Calculated properties

Task: estimate the r²SCAN result for Nb6Cu7 in R-3m.
Answer: net spin moment 0.17 μ_B/atom

Task: estimate the mTASK result for SmSF in P4/nmm (P = 4 GPa).
Answer: net spin moment 1.67 μ_B/atom